crystal, symmetry, system, theory, result
Ba7Ga4Sb9, "Pmmn, No. 59", "(100) face, Ga termination above 2 Sb", r2SCAN+rVV10, work function 3.8 eV
Tl3Pb2Br8, C2/m, -, HSE06, calculated band gap 0.0 eV